Calculated properties

Hf$_{4}$Nb$_{3}$O$_{18}$Ta in No. 1; r2SCAN+rVV10; volume of the conventional unit cell 266.2 Å³; number of formula units Z 1
4H-SeZn; RPBE; volume of the unit cell (Z = 4) 195.9 Å³